Co3RuNi4Si4 (P-1) | r²SCAN | volume: 11 Å³/atom
Ta3In (Pm-3n) | GGA-PBEsol | volume: 18 Å³/atom
In2Ga2N3As (Pm) | PET-OMAD-S (machine-learned potential) | volume: 16 Å³/atom
orthorhombic Mg₂OS (Pmmn), at 4 GPa | PET-OMat-S (machine-learned potential) | volume: 14 Å³/atom